Compound & Space group & System & Method & Hole deformation potential [eV] \\
\hline
BaSrMgP2 & Cmc21 & - & strained cells' levels (r2SCAN, without spin-orbit coupling) & 2.9 \\
monoclinic LaCuTeS & #14 & - & strained cells' levels (r2SCAN, without spin-orbit coupling) & 0.7 \\
rhombohedral Sc3GaO6 & #148 & - & strained cells' levels (r2SCAN, without spin-orbit coupling) & 1.9 \\
cubic Sr2AuSb & #225 & - & strained cells' levels (r2SCAN, without spin-orbit coupling) & 0.3 \\
CdAsP & Pna21 & temperature: 300, bands: hse06, carriers: holes, doping: 19 & strained cells' levels (r2SCAN, without spin-orbit coupling) & 1.2 \\